Crystal & Space group & Functional & Temperature of its mean structure's first change of symmetry in dynamics under a potential corrected by DFT [K] \\
\hline
ErFeF$_6$ & #225 & PET-OMat corrected by r²SCAN, by heating in classical dynamics & 225 \\